Calculated properties

MoWIr6Ge8 [R3] by MACE-MPA-0 (machine-learned potential) => unit cell volume (hexagonal axes, 48 atoms) 725.2 Å³